Simulation summary

Rh$_{10}$As$_{4}$P [R$\bar{3}$m] by r2SCAN -> electrons per atom (filled shells, Rh 4d) 8.3, band centre from the Fermi level (filled shells, Rh 4d) -2.70 eV, electrons per atom (filled shells, As 4s) 1.5, band centre from the Fermi level (filled shells, As 4s) -12.71 eV, electrons per atom (filled shells, As 4p) 3.3, band centre from the Fermi level (filled shells, As 4p) -5.40 eV
C14H14N4S4 [C2/c] by r2SCAN+rVV10 -> electrons per atom (filled shells, C 2p) 2.8, band centre from the valence band top (filled shells, C 2p) -4.90 eV, electrons per atom (filled shells, H 1s) 0.7, band centre from the valence band top (filled shells, H 1s) -5.33 eV, electrons per atom (filled shells, N 2p) 3.4, band centre from the valence band top (filled shells, N 2p) -3.81 eV
RbNiScF$_{6}$ [Imma] by r2SCAN+U -> electrons per atom (filled shells, F 2p) 5.7, band centre from the valence band top (filled shells, F 2p) -3.32 eV
BaNd$_{2}$PtO$_{5}$ [P4/mbm] by r2SCAN -> electrons per atom (filled shells, Ba 5p) 5.9, band centre from the valence band top (filled shells, Ba 5p) -12.12 eV, electrons per atom (filled shells, Nd 5d) 1.3, band centre from the valence band top (filled shells, Nd 5d) -3.35 eV, electrons per atom (filled shells, Pt 5d) 8.3, band centre from the valence band top (filled shells, Pt 5d) -2.54 eV
KZnAs [P$\bar{6}$m2] by r2SCAN+rVV10 -> electrons per atom (filled shells, K 3p) 6.0, band centre from the valence band top (filled shells, K 3p) -14.55 eV, electrons per atom (filled shells, Zn 3d) 10, band centre from the valence band top (filled shells, Zn 3d) -7.17 eV, electrons per atom (filled shells, As 4s) 1.8, band centre from the valence band top (filled shells, As 4s) -10.52 eV
KNaMnSi$_{4}$O$_{10}$ [P$\bar{1}$] by r2SCAN+U -> electrons per atom (filled shells, K 3p) 6.0, band centre from the valence band top (filled shells, K 3p) -13.19 eV, electrons per atom (filled shells, Mn 3d) 5.2, band centre from the valence band top (filled shells, Mn 3d) -2.22 eV, electrons per atom (filled shells, Si 3p) 0.9, band centre from the valence band top (filled shells, Si 3p) -6.40 eV
Sr$_{2}$AcNpN$_{4}$ [P2/m] by r2SCAN -> electrons per atom (filled shells, Np 5f) 3.8, band centre from the valence band top (filled shells, Np 5f) -1.24 eV, electrons per atom (filled shells, N 2p) 4.1, band centre from the valence band top (filled shells, N 2p) -2.15 eV
Ag$_{6}$CuS$_{4}$ [C2] by r2SCAN -> electrons per atom (filled shells, Ag 4d) 9.8, band centre from the Fermi level (filled shells, Ag 4d) -3.85 eV, electrons per atom (filled shells, Cu 3d) 9.7, band centre from the Fermi level (filled shells, Cu 3d) -2.34 eV, electrons per atom (filled shells, S 3p) 4.9, band centre from the Fermi level (filled shells, S 3p) -3.26 eV
Ca6IrAu2 [P21/c] by r2SCAN -> electrons per atom (filled shells, Ir 5d) 9.0, band centre from the Fermi level (filled shells, Ir 5d) -2.00 eV, electrons per atom (filled shells, Au 5d) 9.9, band centre from the Fermi level (filled shells, Au 5d) -4.66 eV
RbNaV$_{2}$O$_{6}$ [C2/c] by r2SCAN -> electrons per atom (filled shells, Rb 4p) 6.0, band centre from the valence band top (filled shells, Rb 4p) -7.91 eV, electrons per atom (filled shells, V 3d) 3.0, band centre from the valence band top (filled shells, V 3d) -2.70 eV, electrons per atom (filled shells, O 2p) 4.8, band centre from the valence band top (filled shells, O 2p) -1.70 eV
CrMo2Te6 [C2/m] by r2SCAN+rVV10 -> electrons per atom (filled shells, Te 5p) 4.2, band centre from the Fermi level (filled shells, Te 5p) -3.02 eV
ScFe2P2 [I4/mmm] by r2SCAN -> electrons per atom (filled shells, Sc 3d) 2.0, band centre from the Fermi level (filled shells, Sc 3d) -2.84 eV, electrons per atom (filled shells, Fe 3d) 7.1, band centre from the Fermi level (filled shells, Fe 3d) -2.18 eV, electrons per atom (filled shells, P 3p) 3.6, band centre from the Fermi level (filled shells, P 3p) -5.48 eV
Sr$_{2}$BiCuO$_{6}$ [C2/m] by r2SCAN -> electrons per atom (filled shells, O 2p) 5.1, band centre from the valence band top (filled shells, O 2p) -2.10 eV
Sr6Lu2Al4O15 [C2] by r2SCAN -> electrons per atom (filled shells, Lu 5d) 1.3, band centre from the valence band top (filled shells, Lu 5d) -2.31 eV, electrons per atom (filled shells, Lu 4f) 14, band centre from the valence band top (filled shells, Lu 4f) -1.18 eV, electrons per atom (filled shells, Al 3p) 0.7, band centre from the valence band top (filled shells, Al 3p) -2.58 eV
Pd$_{2}$PtBi [P4/mmm] by r2SCAN -> electrons per atom (filled shells, Bi 6p) 2.9, band centre from the Fermi level (filled shells, Bi 6p) -5.00 eV
HfTiTaNb [P4mm] by r2SCAN -> electrons per atom (filled shells, Hf 5d) 3.0, band centre from the Fermi level (filled shells, Hf 5d) -1.52 eV, electrons per atom (filled shells, Ti 3d) 2.8, band centre from the Fermi level (filled shells, Ti 3d) -1.15 eV, electrons per atom (filled shells, Ta 5d) 4.0, band centre from the Fermi level (filled shells, Ta 5d) -1.69 eV
C14H10N4O3 [P-1] by r2SCAN+rVV10 -> electrons per atom (filled shells, C 2p) 2.7, band centre from the valence band top (filled shells, C 2p) -5.40 eV, electrons per atom (filled shells, H 1s) 0.6, band centre from the valence band top (filled shells, H 1s) -6.64 eV, electrons per atom (filled shells, O 2p) 4.5, band centre from the valence band top (filled shells, O 2p) -4.23 eV
La2IrSn8 [P4/mmm] by r2SCAN -> electrons per atom (filled shells, La 5d) 2.4, band centre from the Fermi level (filled shells, La 5d) -3.19 eV, electrons per atom (filled shells, La 4f) 0.3, band centre from the Fermi level (filled shells, La 4f) -1.30 eV, electrons per atom (filled shells, Ir 5d) 8.2, band centre from the Fermi level (filled shells, Ir 5d) -3.24 eV
BaIr$_{2}$Sb$_{2}$ [P2$_{1}$/m] by r2SCAN -> electrons per atom (filled shells, Sb 5p) 3.5, band centre from the Fermi level (filled shells, Sb 5p) -3.85 eV
CaY$_{5}$Ag$_{6}$ [Cmmm] by r2SCAN -> electrons per atom (filled shells, Y 4d) 2.2, band centre from the Fermi level (filled shells, Y 4d) -1.84 eV, electrons per atom (filled shells, Ag 4d) 9.8, band centre from the Fermi level (filled shells, Ag 4d) -5.18 eV
NaTl$_{2}$InCl$_{6}$ [P2$_{1}$/c] by r2SCAN+rVV10 -> electrons per atom (filled shells, Cl 3p) 5.5, band centre from the valence band top (filled shells, Cl 3p) -1.69 eV
C12H17Cl3N2Pd [P-1] by r2SCAN+rVV10 -> electrons per atom (filled shells, N 2p) 3.3, band centre from the valence band top (filled shells, N 2p) -4.92 eV, electrons per atom (filled shells, H 1s) 0.7, band centre from the valence band top (filled shells, H 1s) -5.29 eV, electrons per atom (filled shells, Pd 4d) 8.8, band centre from the valence band top (filled shells, Pd 4d) -1.29 eV
Co$_{3}$Ir [P6$_{3}$/mmc] by r2SCAN -> electrons per atom (filled shells, Co 3d) 7.7, band centre from the Fermi level (filled shells, Co 3d) -2.66 eV, electrons per atom (filled shells, Ir 5d) 8.1, band centre from the Fermi level (filled shells, Ir 5d) -3.32 eV
Pt4Cu3Ga [P4/mmm] by r2SCAN -> electrons per atom (filled shells, Ga 4p) 2.3, band centre from the Fermi level (filled shells, Ga 4p) -4.94 eV
In2SnSe4 [C2/m] by r2SCAN+rVV10 -> electrons per atom (filled shells, Se 4p) 4.5, band centre from the Fermi level (filled shells, Se 4p) -3.12 eV
NaPrO$_{2}$ [I4$_{1}$/amd] by r2SCAN -> electrons per atom (filled shells, Pr 5d) 1.3, band centre from the valence band top (filled shells, Pr 5d) -1.79 eV, electrons per atom (filled shells, O 2p) 5.0, band centre from the valence band top (filled shells, O 2p) -1.22 eV
Mg$_{2}$Ni$_{2}$Sn [Immm] by r2SCAN -> electrons per atom (filled shells, Ni 3d) 9.0, band centre from the Fermi level (filled shells, Ni 3d) -1.74 eV, electrons per atom (filled shells, Sn 5s) 1.6, band centre from the Fermi level (filled shells, Sn 5s) -8.16 eV, electrons per atom (filled shells, Sn 5p) 3.6, band centre from the Fermi level (filled shells, Sn 5p) -3.65 eV
KBeInF$_{4}$ [P2$_{1}$/m] by r2SCAN+rVV10 -> electrons per atom (filled shells, F 2p) 5.6, band centre from the valence band top (filled shells, F 2p) -5.85 eV
CsKPaCl$_{6}$ [P$\bar{3}$1c] by r2SCAN+rVV10 -> electrons per atom (filled shells, Cs 5p) 6.0, band centre from the valence band top (filled shells, Cs 5p) -8.79 eV, electrons per atom (filled shells, K 3p) 6.0, band centre from the valence band top (filled shells, K 3p) -14.35 eV, electrons per atom (filled shells, Pa 6d) 2.2, electrons per atom (filled shells, Pa 5f) 1.8
La$_{2}$Ni$_{3}$Ga$_{6}$ [P$\bar{6}$2m] by r2SCAN -> electrons per atom (filled shells, La 5d) 2.2, band centre from the Fermi level (filled shells, La 5d) -2.46 eV, electrons per atom (filled shells, La 4f) 0.2, band centre from the Fermi level (filled shells, La 4f) -1.50 eV, electrons per atom (filled shells, Ni 3d) 8.9, band centre from the Fermi level (filled shells, Ni 3d) -1.71 eV
Na3V(CO3)(PO4) [P21/m] by r2SCAN+U -> electrons per atom (filled shells, V 3d) 3.5, band centre from the valence band top (filled shells, V 3d) -0.77 eV, electrons per atom (filled shells, C 2p) 1.4, band centre from the valence band top (filled shells, C 2p) -8.82 eV, electrons per atom (filled shells, P 3p) 1.1, band centre from the valence band top (filled shells, P 3p) -7.67 eV
IrPtP [P2$_{1}$/c] by r2SCAN -> electrons per atom (filled shells, Ir 5d) 7.9, band centre from the Fermi level (filled shells, Ir 5d) -3.19 eV, electrons per atom (filled shells, Pt 5d) 8.9, band centre from the Fermi level (filled shells, Pt 5d) -3.69 eV, electrons per atom (filled shells, P 3p) 3.3, band centre from the Fermi level (filled shells, P 3p) -5.46 eV